Computed values

| compound | space group | functional | cell volume per atom [Å^3/atom] |
|---|---|---|---|
| intermetallic MgIrCuZn | Pmmm | r2SCAN | 13.8 |